formula	space group	theory	result
MnOsRu	Amm2	PBE	unit-cell volume (12 atoms) 157.7 Å³
MgSe2Zn	Pmn2_1	r²SCAN+rVV10	unit-cell volume 193.5 Å³; number of formula units Z 2
Co4Fe7Ga	P4/mmm	r2SCAN	unit-cell volume (12 atoms) 138.4 Å³
Heusler TiRu2Sn	Fm-3m	PBEsol	unit-cell volume (Z = 4) 240.8 Å³
wurtzite-derived CdGeN2	-	r2SCAN	unit-cell volume (16 atoms) 209.9 Å³
cubic TeZn	-	MACE-MPA-0 (machine-learned potential)	unit-cell volume (8 atoms) 238.9 Å³
Bi2Sb4SeTe8	P3m1	PET-OMat-S+D3(BJ) (machine-learned potential)	unit-cell volume (Z = 1) 478.4 Å³
NaP2S6Yb	P-1	PBE	unit-cell volume (Z = 2) 468.8 Å³
In3NP2	C222	PET-OMAD-S+D3(BJ) (machine-learned potential)	unit-cell volume (24 atoms) 507.3 Å³
zinc-blende AsGa	F-43m	PBEsol	unit-cell volume (8 atoms) 181.4 Å³
Mg4SiSn	P4/mmm	PBEsol	unit-cell volume 139.7 Å³; number of formula units Z 1
BaPdSn2	Pnma	PET-OMAD-S (machine-learned potential)	unit-cell volume (16 atoms) 416.7 Å³